Computed values

Task: estimate the r2SCAN+D4 result for (C4H4N2)(Br2) [C2/m, No. 12].
Answer: computed band gap Eg 2.8 eV